Calculated properties

DFT-PBE predicts that tetragonal La3Ta2N6 (I4/mmm) has a density of 8.50 g/cc, an energy relative to competing phases of -202 meV/atom, a cohesive energy (E_coh) of 6.91 eV per atom and a DOS at the Fermi level of 0.19 per eV per atom.
r2SCAN+rVV10 gives trigonal NO2 (P-3m1) a density of 2.01 g/cc, an energy relative to competing phases of 178 meV/atom and a cohesive energy (E_coh) of 3.55 eV per atom. Experimentally, NO2 (solid, Im-3) has a density of 1.979 g/cm³ (78 K).
r2SCAN+U gives rock-salt MnO a density of 5.38 g/cc. In experiments on it, the density is 5.364 g/cm³ (manganosite, cubic, specific gravity).
DFT (r2SCAN) gives orthorhombic BaSiH (Cmcm) a density of 3.86 g/cc, an energy relative to competing phases of 90 meV/atom, a cohesive energy (E_coh) of 3.47 eV per atom and a DOS at the Fermi level of 0.26 per eV per atom.
DFT (r2SCAN) predicts that orthorhombic Cs2CdGeI6 (Amm2) has a density of 4.63 g/cc, an energy relative to competing phases of 26 meV/atom and a cohesive energy (E_coh) of 2.42 eV per atom.
DFT (r2SCAN) predicts that cubic FePtSb (F-43m) has a density of 10.63 g/cc, an energy relative to competing phases of 163 meV/atom and a cohesive energy (E_coh) of 4.53 eV per atom.
DFT (LDA) gives Th6PaRu3 (P63mc) a density of 12.93 g/cc and a DOS at the Fermi level of 1.13 per eV per atom.
DFT (r2SCAN) gives triclinic Al2(HPO4)(H2PO4)(PO4) (P1) a density of 2.15 g/cc, an energy relative to competing phases of 23 meV/atom and a cohesive energy (E_coh) of 5.27 eV per atom.
r2SCAN+rVV10 gives monoclinic Ta3WSiTe4 (C2/m) a density of 9.03 g/cc, an energy relative to competing phases of 8 meV/atom, a cohesive energy (E_coh) of 5.82 eV per atom and a DOS at the Fermi level of 0.23 per eV per atom.
vdW-DF-cx predicts that Sm(OH)2F (Pm) has a density of 5.56 g/cc and an energy relative to competing phases of -8 meV/atom.
DFT (r2SCAN) gives CsLi2P (R-3m) a density of 2.89 g/cc, an energy relative to competing phases of -12 meV/atom and a cohesive energy (E_coh) of 2.46 eV per atom.
DFT (r2SCAN) predicts that Li2MgSiO4 (I-42m) has a density of 2.69 g/cc.
r2SCAN+U gives tetragonal Cs2MnAuCl6 (I4/mmm) a density of 4.16 g/cc and an energy relative to competing phases of 65 meV/atom.
DFT (r2SCAN) predicts that TaNiIr (P21/m) has a density of 16.65 g/cc, an energy relative to competing phases of 76 meV/atom, a cohesive energy (E_coh) of 7.05 eV per atom and a DOS at the Fermi level of 0.62 per eV per atom.
r2SCAN+U gives orthorhombic FeV2SbO8 (Cmmm) a density of 5.41 g/cc and an energy relative to competing phases of 4 meV/atom.
DFT (r2SCAN) gives tetragonal Ti2PtAu (I4/mmm) a density of 12.63 g/cc, an energy relative to competing phases of 73 meV/atom, a cohesive energy (E_coh) of 5.29 eV per atom and a DOS at the Fermi level of 0.74 per eV per atom.